With r2SCAN, we obtain for AlCa$_4$Zn$_3$ (space group R$\bar{3}$m) (remark: metallic, and in good metals electrons carry most of the heat) a bulk over shear modulus of 1.55, a longitudinal sound speed of 4.63 km/s, a transverse sound speed of 2.73 km/s, a mean sound speed of 3.02 km/s, a Debye temperature of 309 K and a minimum lattice thermal conductivity of 0.66 W/(m K). Calculations on HfMn$_2$ (space group R$\bar{3}$m) with r2SCAN (remark: metallic, and in good metals electrons carry most of the heat) yield a bulk over shear modulus of 0.73, a longitudinal sound speed of 4.34 km/s, a transverse sound speed of 3.02 km/s, a mean sound speed of 3.29 km/s, a Debye temperature of 392 K and a minimum lattice thermal conductivity of 0.93 W/(m K). With r2SCAN, we obtain for Ca3TiNb3N8 (space group R-3m) (remark: metallic, and in good metals electrons carry most of the heat) a bulk over shear modulus of 1.38, a longitudinal sound speed of 8.58 km/s, a transverse sound speed of 5.21 km/s, a mean sound speed of 5.76 km/s, a Debye temperature of 739 K and a minimum lattice thermal conductivity of 2.0 W/(m K). Calculations on Tutton salt Rb$_2$Mn(SO$_4$)$_2$·6H$_2$O with r2SCAN+U yield a bulk over shear modulus of 2.67, a longitudinal sound speed of 3.88 km/s, a transverse sound speed of 1.94 km/s, a mean sound speed of 2.17 km/s, a Debye temperature of 289 K and a minimum lattice thermal conductivity of 0.86 W/(m K). With r2SCAN, we obtain for AgGdMg (space group P$\bar{6}$2m) (remark: metallic, and in good metals electrons carry most of the heat) a bulk over shear modulus of 2.64, a longitudinal sound speed of 3.64 km/s, a transverse sound speed of 1.83 km/s, a mean sound speed of 2.05 km/s, a Debye temperature of 212 K and a minimum lattice thermal conductivity of 0.49 W/(m K). Calculations on Al$_9$Ir$_2$Y (space group I4$_1$/amd) with r2SCAN (remark: metallic, and in good metals electrons carry most of the heat) yield a bulk over shear modulus of 2.39, a longitudinal sound speed of 5.71 km/s, a transverse sound speed of 2.96 km/s, a mean sound speed of 3.31 km/s, a Debye temperature of 389 K and a minimum lattice thermal conductivity of 1.0 W/(m K). Calculations on AuMo$_2$V$_3$ (space group P4/mmm) with r2SCAN (remark: metallic, and in good metals electrons carry most of the heat) yield a bulk over shear modulus of 2.40, a longitudinal sound speed of 5.51 km/s, a transverse sound speed of 2.85 km/s, a mean sound speed of 3.19 km/s, a Debye temperature of 386 K and a minimum lattice thermal conductivity of 1.0 W/(m K). Calculations on HfRh$_2$Sb$_2$Zr (space group R3m) with r2SCAN yield a bulk over shear modulus of 2.17, a longitudinal sound speed of 5.04 km/s, a transverse sound speed of 2.69 km/s, a mean sound speed of 3.01 km/s, a Debye temperature of 326 K and a minimum lattice thermal conductivity of 0.77 W/(m K). With r2SCAN, we obtain for Al$_3$La$_2$Si$_4$ (space group Cmce) (remark: metallic, and in good metals electrons carry most of the heat) a bulk over shear modulus of 1.55, a longitudinal sound speed of 5.79 km/s, a transverse sound speed of 3.41 km/s, a mean sound speed of 3.78 km/s, a Debye temperature of 416 K and a minimum lattice thermal conductivity of 0.96 W/(m K). With r2SCAN, we obtain for Pd3Pb (space group Pm-3m) (remark: metallic, and in good metals electrons carry most of the heat) a bulk over shear modulus of 2.93, a longitudinal sound speed of 4.05 km/s, a transverse sound speed of 1.96 km/s, a mean sound speed of 2.20 km/s, a Debye temperature of 256 K and a minimum lattice thermal conductivity of 0.67 W/(m K). With r2SCAN, we obtain for defect chalcopyrite zinc gallium selenide a bulk over shear modulus of 1.61, a longitudinal sound speed of 3.99 km/s, a transverse sound speed of 2.33 km/s, a mean sound speed of 2.58 km/s, a Debye temperature of 266 K and a minimum lattice thermal conductivity of 0.57 W/(m K). Calculations on alpha-silver(II) sulfate (space group C2/c) with r2SCAN yield a bulk over shear modulus of 1.69, a longitudinal sound speed of 3.83 km/s, a transverse sound speed of 2.20 km/s, a mean sound speed of 2.45 km/s, a Debye temperature of 309 K and a minimum lattice thermal conductivity of 0.82 W/(m K).